Simulation summary

1. Ga2SnF8 (P-3m1): DFT (r2SCAN) computed direct gap Eg^dir 3.27 eV, bandgap calculated with spin–orbit coupling (SOC) 3.06 eV
2. ordered MoSe0.5Te1.5 (C2/m), nanosheet, 2 ML: rev-vdW-DF2 surface electron affinity (EA) 4.3 eV
3. Ta2Li (P2_1/m): DFT (r2SCAN) average volume per atom 18 A^3/atom
4. La2PtTe (R-3m): r²SCAN+rVV10 dip position in the reflection spectrum 600 nm, R at the reflectance dip 19 %